* Ti3HfO8 [C222, no. 21]: CHGNet 0.3.0 (machine-learned potential) cell volume V 296.2 Å³, number of atoms in the cell 24
* Al: r²SCAN cell volume V 63.70 Å³, number of atoms in the cell 4, volume per atom 15.93 Å³